First-principles data

When Y2Fe2In in Cmmm (-1.6% biaxial strain in the (010) plane) is calculated with r2SCAN meta-GGA, the maximum first-shell Fe–neighbour separation r_max is 2.083 Å and the strain along the (010) plane normal is 1.667 %.